Simulation summary

According to r²SCAN, tetragonal CrCo2Zn [No. 123] has a V/N of 12 Å³/atom.
At the r²SCAN level, Ni4Ir2Pt3 [C2/m] shows a ρλ along the worst axis of 10.1 ×10⁻¹⁶ Ω m² and a degree of transport spin polarisation of 24 %.
According to HSE06, Sn on In's site next to Sn on In's site in zinc-blende InP [F-43m] has an association energy (Fermi level at the valence band maximum, positive = bound) of -0.29 eV, an association energy (Fermi level in the middle of the gap, positive = bound) of -0.29 eV, an association energy (Fermi level at the conduction band minimum, positive = bound) of -0.29 eV and an association energy (neutral defects, positive = bound) of -0.29 eV.
According to MGGAC, orthorhombic InGa4Sb5 [No. 44] (remark: doubtful) has a m_e* of 0.17 m0.
At the r2SCAN+U level, triclinic CoVO3 [No. 2] shows a ΔE_f of -2.0 eV per atom.
At the r²SCAN level, TiMoSi4 [P4/mmm] (remark: the magnetic order is undecided) shows a largest site-resolved magnetic moment of 0.11 Bohr magnetons, a volume magnetization μ_0M of 0.00 T, a magnitude of the spin polarization at the Fermi level of 0.00 % and a FM stabilisation energy against the most favourable competing order of 0.0 meV per magnetic atom.
According to r²SCAN, the (001) facet of orthorhombic Sc3CuS [No. 63] (outermost layer half a plane of ScCu, subsurface Sc) has a mean in-plane tensile surface stress of 0.0 N/m.
At the r²SCAN level, melt-quenched amorphous 94.2ZrO2–5.8La2O3 (mol%) (remark: a learned potential made the glass) shows a static dielectric constant of 23.325.
According to r2SCAN+rVV10, ThTe(110) deposited on HoRh(110) has an interfacial work of separation of 2.16 J m-2, a smallest cross-interface atomic separation of 2.67 Å and a V_CPD of -1.15 eV.
According to r2SCAN with HSE06 band edges, S vacancy in Ir2S3 [Pbcn] (site 4c at 0 0.55 0.25, in the growth that favours it most) has a formation energy with the Fermi level at midgap of 2.28 eV.
According to r²SCAN, orthorhombic platinum digermanide (PtGe2) [No. 64] has a bulk modulus B_0 of 135 GPa.
At the HSE06 level, monoclinic C7H6N4NiS2 [No. 14] shows a calculated band gap of 3.2 eV.